At the r2SCAN+rVV10 level, orthorhombic AlTaO$_4$(010) on top of hexagonal AgCoO$_2$(0001) shows a W$_{sep}$ of 0.997 J/m^2, a shortest distance across the interface of 2.09 Å and an interface dipole potential of -0.627 eV. According to r2SCAN+rVV10, a-Te$_{40}$Si$_{36}$Ge$_{24}$ (remark: a learned potential made the glass) has a harmonic phonon specific heat at 500 K of 0.306 J g⁻¹ K⁻¹ and a harmonic phonon specific heat at 600 K of 0.309 J g⁻¹ K⁻¹. According to anisotropic Eliashberg theory in r2SCAN, orthorhombic Pr$_3$Pt$_8$Ga$_3$ [No. 71] has a Tc within anisotropic Migdal-Eliashberg theory at the r2SCAN level of 2.8 K. At the DFT-r2SCAN level, orthorhombic KAuS$_5$ [No. 72] shows a first-order pressure coefficient of the electronic gap of -33.8 meV/GPa, a theoretical band-gap deformation potential dE_g/d ln V of 0.49 eV, a theoretical direct-gap volume deformation potential a$_V$ of 0.92 eV and a bulk modulus −V(∂P/∂V) of 14.5 GPa. According to r2SCAN+rVV10, trigonal W$_2$MoTe$_2$Se$_4$ [No. 156] (remark: has imaginary modes; without LO-TO splitting) has a highest optical phonon frequency at Γ of 347 1/cm. According to DFT-HSE06, rhombohedral Li$_4$Ho$_3$SbSe$_8$ [No. 166] (remark: 4f levels left out) has a theoretical energy band gap of 2.14 eV. At the r2SCAN+rVV10 level, trigonal KMgScCl$_6$ [No. 163] shows a theoretical energy band gap of 4.59 eV. According to DFT-r2SCAN, tetragonal Zr$_4$RhBi$_2$ [No. 140] has a CIELAB lightness L* of 74, a CIELAB a* of 2, a CIELAB b* of 3 and a C* of 4. At the DFT-PBEsol level, trigonal Tl$_3$ClBr$_2$ [No. 164] shows a heat of formation of -0.91 eV atom⁻¹. According to DFT-r2SCAN, orthorhombic MgFe$_6$Al$_6$ [No. 71] has a Fe 3d PDOS per atom integrated over occupied states of 6.8, a Fe 3d-band center vs. E$_F$ (occupied states) of -2.46 eV, an Al 3p PDOS per atom integrated over occupied states of 2.5 and an Al 3p-band center vs. E$_F$ (occupied states) of -3.59 eV. At the DFT-r2SCAN level, trigonal BaCaMg$_2$Si$_2$ [No. 164] (at 300 K) shows a median free path of the heat carriers of 13 nm, a median v$_g$ of heat-carrying phonons of 2.7 km/s and a κ-weighted median phonon relaxation time of 5.7 ps. At the r2SCAN with HSE06 band edges level, substitutional chromium on the zinc site in hexagonal Ca$_2$CuZn$_2$P$_3$ [No. 194] (in the growth that favours it most) (remark: further charges may be stable) shows a midgap formation energy of 0.06 eV. According to r2SCAN with HSE06 band edges, Si on V's site in alpha-Zn2V2O7 [C2/c] has a photoluminescence linewidth at 300 K for recombination of a conduction-band electron with the defect in charge state 0 of 0.57 eV. At the r2SCAN+U level, rhombohedral Bi$_2$MnSnO$_6$ [No. 146] shows a cell volume per atom of 13.9 Å³/atom. At the DFT-r2SCAN level, tetragonal HfCuSn$_2$ [No. 129] shows a plasma frequency ω$_p$ of 4.66 eV, a root-mean-square Fermi velocity of 5.99 ×10⁵ m/s, a resistivity–mean free path product (ρλ) of 14.5 ×10⁻¹⁶ Ω m², a minimum plasma frequency of 3.82 eV, a largest intraband plasma frequency of 5.02 eV and a ρλ along the most favorable axis of 12.9 ×10⁻¹⁶ Ω m². At the DFT-r2SCAN level, tetragonal TiTaCrRh [No. 99] shows a free-carrier plasma energy without interband screening of 2.87 eV, a lowest of the three principal unscreened plasma energies of 2.27 eV, a lowest plasmon frequency of 14.13 eV, a solar absorptance at zero transmittance of 39 %, a visible light transmission (VLT) through a 10 nm film of 15 % and a width of the photon-energy range with hyperbolic dispersion of 0.00 eV.